a search for surface states (r²SCAN) predicts that cubic Pt1 S1 Sn1 (#198) has a theoretical reach of empty surface states into the gap of 0.04 eV, a theoretical reach of filled surface states into the gap of 0.19 eV and a theoretical part of the gap that surface states fill of 0.23 eV.